Computed values

cobalt silicide (Co3Si2) (P-6m2, hexagonal) | PBEsol (remark: another spin order may be lower) | total moment μ_tot: 1.3 μB per formula unit
sodium mercury uranium chloride (NaHg2UCl6) (Fm-3m, cubic) | r2SCAN+U | total magnetic moment: 1.0 μB per formula unit
CaLu2S4 (Imma) | r2SCAN | net magnetic moment: 0.00 μB/formula unit
Sb3S4 (P4/mmm) | r2SCAN+rVV10 | net magnetisation per formula unit: 0.00 μB
vanadium arsenide (V5As4) (I4/m, tetragonal) | r2SCAN (remark: the magnetic order is undecided) | total magnetic moment: 0.00 μB/formula unit
lanthanum platinum silicide (LaPt2Si) (Cmcm, orthorhombic) | r2SCAN | net moment: 0.00 μB/formula unit
Na3VSeS3 (Cmc21, orthorhombic) | r2SCAN+rVV10 | magnetic moment: 0.00 μB per formula unit
SrCaFeGeO6 (P42/mmc) | r2SCAN (remark: another spin order may be lower) | magnetic moment per formula unit: 4.00 μB
cesium uranium rhenium oxide (Cs2URe3O12) (R-3m, rhombohedral) | r2SCAN+U | magnetic moment per formula unit: 2.68 μB
gadolinium manganese vanadium oxide (GdMn3V4O12) (Im-3, cubic) | r2SCAN+U | total moment μ_tot: 27.0 μB per formula unit
Rh-Pd compound RhPd3 (Pmmn, orthorhombic) | PBEsol (remark: doubtful; another spin order may be lower) | net moment per formula unit: 2.02 μB
Li2Ba3Zr(PO4)4 (P3, trigonal) | r2SCAN | magnetic moment: 0.00 μB per formula unit
manganese iron germanide (MnFeGe2) (P21, monoclinic) | r2SCAN | magnetic moment: 4.74 μB per formula unit
lithium calcium magnesium chloride (Li2CaMgCl6) (R3, rhombohedral) | r2SCAN | magnetic moment per formula unit: 0.00 μB
Gd6FeSb2 (P-62m) | r2SCAN | magnetic moment: 46.13 μB per formula unit
vanadium iridium germanide (VIr4Ge3) (I4/mmm, tetragonal) | PBEsol (remark: another spin order may be lower) | total spin moment: 1.44 μB/formula unit
Sr2LuSbO6 (I4/m, tetragonal) | r2SCANh | net magnetic moment: 0.00 μB/formula unit
cesium chromium selenide (Cs4CrSe4) (I-42m, tetragonal) | MS2 (remark: another spin order may be lower) | net magnetisation per formula unit: 2.00 μB
vanadium germanide (VGe2) (P6222, hexagonal) | PBEsol | total spin moment: 0.00 μB per formula unit
manganese ruthenium rhodium germanide (MnRuRhGe) (F-43m, cubic) | AM05 (remark: other calculations of this phase find no net moment) | magnetic moment per formula unit: 4.03 μB
La2MgSiO6 (R-3, rhombohedral) | HSE06 | net magnetic moment: 0.00 μB/formula unit
sodium uranium vanadium sulfide (Na3UV2S6) (C2/m, monoclinic) | r2SCAN | total magnetic moment per formula unit: 7.00 μB
MnCoIn (I4mm) | rMS-RPBEl (remark: another spin order may be lower) | magnetic moment: 5.14 μB per formula unit
Rb3Y2(AsO4)3 (C2, monoclinic) | r2SCAN | total magnetic moment: 0.00 μB/formula unit
La-Zn-Al compound LaZnAl (C2/m, monoclinic) | r2SCAN | total magnetic moment per formula unit: 0.00 μB
strontium bismuth protactinium oxide (Sr4Bi3PaO12) (P-1, triclinic) | HSE06 | total spin moment per formula unit: 0.00 μB
strontium thorium sulfide (Sr2ThS4) (I-42d, tetragonal) | r2SCAN+rVV10 | magnetic moment: 0.00 μB per formula unit
Ca3Mg2Fe(CO3)6 (P-1, triclinic) | r2SCAN | total magnetic moment: 0.00 μB/formula unit
Fe-Pt-Ni compound Fe2Pt2Ni3 (I4/mmm, tetragonal) | BEEF-vdW (remark: another spin order may be lower) | total spin moment: 7.92 μB per formula unit
Np-Ir-Ga compound Np2Ir3Ga (P63/mmc, hexagonal) | r2SCAN | total magnetic moment: 0.00 μB per formula unit
GeWO4 (Pnna) | r2SCANh | total moment μ_tot: 0.00 μB per formula unit
cesium samarium zinc telluride (CsSmZnTe3) (Cmcm, orthorhombic) | HSE06+D3 (remark: 4f moments left out) | magnetic moment per formula unit: 0.00 μB